Computed values

MACE-MPA-0+D3(BJ) (machine-learned potential) gives SeO2 [P1] a polycrystalline shear modulus in the Voigt-Reuss-Hill approximation of 11.16 GPa, a Young's modulus (Voigt–Reuss–Hill average) of 28.44 GPa and a Poisson's ratio (Hill) of 0.274. MACE-MPA-0 (machine-learned potential) gives Co4 Pd1 Pt2 [#160] a polycrystalline shear modulus in the Voigt-Reuss-Hill approximation of 80.17 GPa, a Young's modulus (Voigt–Reuss–Hill average) of 212.9 GPa, an elastic constant C11 of 354.6 GPa, an elastic constant C12 of 155.4 GPa, an elastic constant C13 of 126.8 GPa and an elastic constant C33 of 330.8 GPa. PET-MAD-S 1.6 (machine-learned potential) predicts that Au1 Ni3 O1 [#221] has a polycrystalline shear modulus in the Voigt-Reuss-Hill approximation of 61.68 GPa, a Young's modulus (Voigt–Reuss–Hill average) of 168.4 GPa, an elastic constant C11 of 300.7 GPa, an elastic constant C12 of 162.4 GPa, an elastic constant C44 of 57.15 GPa and a Poisson's ratio (Hill) of 0.365. MACE-MPA-0 (machine-learned potential) gives Co4 Cu1 Ni3 [#10] a polycrystalline shear modulus in the Voigt-Reuss-Hill approximation of 102.5 GPa, a Young's modulus (Voigt–Reuss–Hill average) of 263.8 GPa, a Poisson's ratio (Hill) of 0.287, a longitudinal acoustic velocity (polycrystalline average) of 6.206 km/s, a polycrystalline shear wave velocity of 3.390 km/s and a Debye temperature (elastic) of 505.1 K. MACE-MPA-0 (machine-learned potential) predicts that Ru3 V1 [#221] has a polycrystalline shear modulus in the Voigt-Reuss-Hill approximation of 112.5 GPa, a Young's modulus (Voigt–Reuss–Hill average) of 295.4 GPa, an elastic constant C11 of 361.8 GPa, an elastic constant C12 of 212.8 GPa, an elastic constant C44 of 148.4 GPa and a maximum phonon frequency at Γ (simulation cell) of 146.3 cm^-1. MACE-MPA-0 (machine-learned potential) predicts that Hf1 Nb6 Ti1 [#65] has a polycrystalline shear modulus in the Voigt-Reuss-Hill approximation of 9.74 GPa, a Young's modulus (Voigt–Reuss–Hill average) of 28.52 GPa, a Poisson's ratio (Hill) of 0.464, a longitudinal acoustic velocity (polycrystalline average) of 4.090 km/s, a polycrystalline shear wave velocity of 1.054 km/s and a Debye temperature (elastic) of 135.3 K. LDA gives Ge1 S1 Sn1 Te1 [#31] a polycrystalline shear modulus in the Voigt-Reuss-Hill approximation of 17.76 GPa, a Young's modulus (Voigt–Reuss–Hill average) of 45.07 GPa, a maximum phonon frequency at Γ (simulation cell) of 254.0 cm^-1 and a Poisson's ratio (Hill) of 0.269. MACE-MPA-0 (machine-learned potential) predicts that As1 Bi4 Ga3 In2 [#160] has a polycrystalline shear modulus in the Voigt-Reuss-Hill approximation of 13.16 GPa, a Young's modulus (Voigt–Reuss–Hill average) of 35.52 GPa, an elastic constant C11 of 59.29 GPa, an elastic constant C12 of 30.97 GPa, an elastic constant C13 of 27.09 GPa and an elastic constant C33 of 65.97 GPa. PBEsol predicts that NaAcSeTe [R3m] has a polycrystalline shear modulus in the Voigt-Reuss-Hill approximation of 16.10 GPa, a Young's modulus (Voigt–Reuss–Hill average) of 40.80 GPa, an elastic constant C11 of 61.84 GPa, an elastic constant C12 of 21.74 GPa and an elastic constant C13 of 18.66 GPa. PET-OMat-S (machine-learned potential) predicts that Co1 In1 Ni2 Pd1 [#156] has a polycrystalline shear modulus in the Voigt-Reuss-Hill approximation of 33.25 GPa, a Young's modulus (Voigt–Reuss–Hill average) of 91.84 GPa, an elastic constant C11 of 181.8 GPa, an elastic constant C12 of 131.9 GPa, an elastic constant C13 of 84.31 GPa and an elastic constant C33 of 198.6 GPa. PET-MAD-S 1.6 (machine-learned potential) gives Cl4 Li1 Lu1 [#88] a polycrystalline shear modulus in the Voigt-Reuss-Hill approximation of 10.83 GPa, a Young's modulus (Voigt–Reuss–Hill average) of 29.93 GPa, an elastic constant C11 of 69.83 GPa, an elastic constant C12 of 25.06 GPa, an elastic constant C13 of 28.37 GPa and an elastic constant C33 of 77.60 GPa. PET-MAD-S 1.6 (machine-learned potential) predicts that Ag2 Hf2 Sc1 Y1 [#2] has a polycrystalline shear modulus in the Voigt-Reuss-Hill approximation of 28.59 GPa, a Young's modulus (Voigt–Reuss–Hill average) of 76.22 GPa, a maximum phonon frequency at Γ (simulation cell) of 206.6 cm^-1, an enthalpy of mixing ΔH_mix from the Cmcm end members ScHfAg and YHfAg of 11.55 meV/atom, a Poisson's ratio (Hill) of 0.333 and a longitudinal acoustic velocity (polycrystalline average) of 3.585 km/s.